r²SCAN+U run on Sr3Ti2VO9 [No. 12] finished: Weiss temperature = -53 K
spin-polarised G0W0 from r²SCAN (with r²SCAN+U's spin-orbit coupling added) run on ZnNiGe2O6 [No. 15], start: r²SCAN finished: r2SCAN+G0W0 band gap with SOC = 3.56 eV, CBM spin splitting (G0W0+SOC, r²SCAN starting point) = 0.00 eV, onset of unoccupied d states measured from the conduction band bottom (G0W0+SOC, r2SCAN starting point) = 1.53 eV
r²SCAN+rVV10 run on NH4Sn(SO4)F [P21/c] finished: compression modulus = 26 GPa
r²SCAN+U run on Ca3Fe4V6O24 [No. 2] finished: energy separation to the next valence band of the same spin = 0.01 eV
r²SCAN+U run on LaCoAsO6 [No. 5] finished: electron effective mass along an axis tilted 14 degrees from [101] = 4.9 m_0, electron effective mass along an axis tilted 11 degrees from [10−1] = 15 m_0
r²SCAN+rVV10 shifted to the HSE06 gap run on Zn2RuCl8 [No. 2] finished: theoretical onset energy in excess of the band gap Eg = 0.01 eV, energy at which direct absorption first reaches 10 per micrometre = 1.86 eV, ideal solar cell efficiency for a 0.5 μm thick absorber with direct absorption only = 21.5 %
DFT-r2SCAN run on SnP4O12 [No. 15] finished: O 2p PDOS per atom integrated over occupied states = 5.0, oxygen 2p band centre (filled states only, valence band top at zero) = -3.57 eV
DFT-r2SCAN run on Ca2Ni4SnGe3 [No. 115] finished: partial DOS of Ca 3d states at EF per eV and Ca atom = 0.34, partial DOS of Ni 3d states at EF per eV and Ni atom = 0.57, partial DOS of Sn 5s states at EF per eV and Sn atom = 0.034, partial DOS of Sn 5p states at EF per eV and Sn atom = 0.30, partial DOS of Ge 4s states at EF per eV and Ge atom = 0.036, partial DOS of Ge 4p states at EF per eV and Ge atom = 0.44
DFT-r2SCAN run on FeGaB [No. 62] finished: largest site-resolved magnetic moment = 1.27 Bohr magnetons, saturation magnetization = 0.00 T, modulus of the electron spin polarization P(EF) = 0.00 %, energetic preference for ferromagnetism over the lowest-lying alternative ordering = -43 meV per magnetic atom
DFT-r2SCAN run on Sc6SiTe3S2 [No. 12] finished: Vzz(Si) = 0.32 ×10²¹ V/m², ηQ(Si) = 0.16, Vzz(S) = -0.74 ×10²¹ V/m², ηQ(S) = 0.01, absolute value of the nuclear quadrupole coupling constant of sulfur = 1.24 MHz, highest-frequency S NQR line = 0.622 MHz
DFT-r2SCAN run on Mg7In2 [No. 162] finished: DOS at the Fermi level = 0.33 per eV per atom
DFT-HSE06 run on strontium aluminate [No. 5], (001) face, outermost layer O, subsurface Al, from the bulk band edges finished: valence band maximum below the vacuum level = 8.38 eV
DFT-r2SCAN run on MgAg3Au2 [Cmmm] finished: shear elastic modulus = 31.1 GPa, Young's modulus (Y) = 85.1 GPa, Poisson's ratio ν = 0.37, theoretical density = 11.8 g/cm3, bulk modulus = 108 GPa, universal elastic anisotropy index = 1.1
DFT-PBEsol run on YB2C2 [P4/mbm] finished: mean atomic volume = 10.0 A^3/atom
r²SCAN+rVV10 run on TlLaGeSe4 [No. 61] finished: formation energy from the elements = -1.13 eV atom⁻¹
DFT-PBEsol run on CuInSn [No. 10] finished: softest optical mode frequency at q = 0 (negative if unstable) = 38.18 1/cm
DFT-r2SCAN run on PbBiOsO6 [No. 163] finished: TC = 325 K, mean-field ordering temperature = 438 K, Weiss temperature = 438 K, bandwidth of the spin-wave dispersion = 337 meV
DFT-HSE06 run on Sr2La2O5 [No. 64] finished: static dielectric constant = 32.0
DFT-r2SCAN run on Ag2Nb2O7 [R3m] finished: largest site-resolved magnetic moment = 0.73 Bohr magnetons, saturation magnetization = 0.00 T, modulus of the electron spin polarization P(EF) = 0.00 %, energetic preference for ferromagnetism over the lowest-lying alternative ordering = -5 meV per magnetic atom
r²SCAN+rVV10 run on Ba2TeS4 [No. 11] finished: mean atomic volume = 28.8 A^3/atom
DFT-r2SCAN run on BeSnAsP [No. 9] (remark: signs depend on the cell's orientation) finished: second-order non-linear optical coefficient d32 = -36.9 pm/V, second-order non-linear optical coefficient d31 = 36.3 pm/V, second-order non-linear optical coefficient d11 = 15.0 pm/V, second-order non-linear optical coefficient d13 = 2.20 pm/V, second-order non-linear optical coefficient d12 = -2.04 pm/V, second-order non-linear optical coefficient d33 = -0.49 pm/V
r²SCAN+rVV10 run on Ag2SbBr5 [No. 8] finished: hole mass 26° off the ab-plane normal = 1.0 m_0, effective hole mass parallel to b = 3.5 m_0, effective mass of holes in a direction inclined at 7° to [10−1] = 8.0 m_0
DFT-r2SCAN run on CaTmCuSe2S [Cmcm] finished: effective mass of holes in the a direction = 0.74 m_0, m*h,∥c = 1.1 m_0, effective hole mass parallel to b = 1.3 m_0
DFT-r2SCAN run on CaNi2Cd [No. 166] finished: softest optical mode frequency at q = 0 (negative if unstable) = 76.20 1/cm
r²SCAN + SOC run on Y2MnN3 [Immm] finished: MAE density = 0.87 MJ/m³, magneto-crystalline anisotropy energy E_MCA = 0.42 meV per magnetic atom
SevenNet-l3i5 (machine-learned potential) run on CaPdBi2O6 [R3] finished: formation energy from the elements = -1.32 eV atom⁻¹
DD-RSH-CAM run on AgBiS2 [R-3m], Bi on Ag's site (remark: further charges may be stable) finished: E(2+/+) - E_VBM = 1.03 eV, E_CBM - E(2+/+) = 0.00 eV, E(+/0) - E_VBM = 1.03 eV, E_CBM - E(+/0) = 0.00 eV
DFT-r2SCAN run on Sr2Pt7AlAs3 [I-4m2] finished: bare intraband plasma frequency ħω_p = 2.38 eV, unscreened plasma energy (minimum over polarisation directions) = 1.29 eV, lowest plasmon frequency = 15.16 eV, plasmonic FOM (−Re ε/Im ε) at 633 nm = 0.02, solar energy absorption of an opaque layer = 44 %, luminous transmittance of a 10 nm thick film = 27 %
DFT-r2SCAN run on CrNi9Sb2 [No. 123] finished: chromium site moment = 2.60 Bohr magnetons
r²SCAN+U shifted to the HSE06 gap run on ZnNiMnO(PO4)2 [Pnma] finished: refractive index in the long-wavelength limit = 1.87, high-frequency relative permittivity = 3.51, index of refraction n for 589 nm light = 1.93, birefringence Δn at long wavelengths = 0.020, birefringence (λ = 589 nm) = 0.018, energy at which direct absorption first reaches 1 per micrometre = 3.56 eV
r²SCAN+rVV10 run on C17H14N4OS [No. 2] finished: mean atomic volume = 9.6 A^3/atom
DFT-r2SCAN run on YAg4Au [No. 216] finished: average net Bader charge per Y atom = 1.79 e, average net Bader charge per Ag atom = -0.25 e, average net Bader charge per Au atom = -0.77 e